Calculated properties

compound & symmetry & method & unit cell volume [Å³] & number of atoms in the cell \\
\hline
RbCuCoF7 & Pc, No. 7 & r2SCAN+U & 270.0 & 20 \\
β-RbNdMo2O8 & - & r2SCAN+rVV10 & 789.1 & 48 \\